Computed values

We ran r2SCAN meta-GGA on ScRuAl₂ (P2₁/m, #11) and found that its bulk modulus is 119 GPa.
We ran PET-OMat-S (machine-learned potential) on MnNi₃S₄ (P4̄3m, #215) and found that its bulk modulus is 49 GPa.